DFT results

- Ba<sub>2</sub>GaSe<sub>4</sub> (space group P2<sub>1</sub>/c, no. 14): PBE0 volume of the unit cell 1744 Å³, number of atoms in the cell 56
- Cd<sub>4</sub>Se<sub>3</sub>Te (space group R3m, no. 160): bond-order (force field) unit cell volume (hexagonal axes) 696.9 Å³, number of formula units Z 3
- rhombohedral Ce1 Li8 Se6 (space group R3̄, rhombohedral): DFT-r2SCAN volume of the conventional unit cell (hexagonal axes) 903.6 Å³, number of atoms in the cell 45
- Lu<sub>2</sub>Fe<sub>17</sub> (space group R-3m, no. 166): DFT-r2SCAN unit cell volume (hexagonal axes) 767.2 Å³, number of formula units Z 3